Computed values

We ran r²SCAN on wurtzite ZnO (space group P63mc) (at 5 GPa) and found that its electron effective mass is 0.19 m_e. In experiments on ZnO (P63mc) at ambient pressure, the electron mass is 0.28 m_e (density-of-states).
We ran GGA-PBE on Pb2ZrSnSe6 (space group Cm) (+1.5% shear strain between [100] and [010]) and found that its electron effective mass is 0.59 m_e.
We ran GGA-PBEsol on ordered CsBr$_{0.5}$Cl$_{0.5}$ (space group P4/mmm) and found that its electron effective mass is 0.31 m_e.
We ran LDA on MgSnS$_{2}$ (space group P4/nmm) and found that its electron effective mass is 0.58 m_e.
When ordered Hg$_{0.5}$Zn$_{0.5}$S (space group P3m1) is calculated with GGA-PBE, the electron effective mass is 0.06 m_e.
When LaScGa2O6 (space group P4/mmm) is calculated with GGA-PBE, the electron effective mass is 0.92 m_e.
When ordered Cd$_{0.75}$Mg$_{0.25}$S (space group P$\bar{4}$m2) is calculated with r²SCAN+D3(BJ), the electron effective mass is 0.20 m_e.
We ran r²SCAN on BeGeN2 (space group Pna21) and found that its electron effective mass is 0.37 m_e.
When NaNGeO (space group R3m) is calculated with r²SCAN, the electron effective mass is 0.37 m_e.
When GaBP2 (space group P3m1) is calculated with LDA (VWN) (remark: doubtful: the gap is so narrow that the bands may be inverted), the electron effective mass is 0.32 m_e.
We ran GGA-PBE on hexagonal Na3Sb (space group P63/mmc) and found that its electron effective mass is 0.06 m_e.
We ran r²SCAN on ZnInGaO4 (space group P2/m) and found that its electron effective mass is 0.24 m_e. In experiments on ZnInGaO4 (amorphous), the electron mass is 0.34 m_e.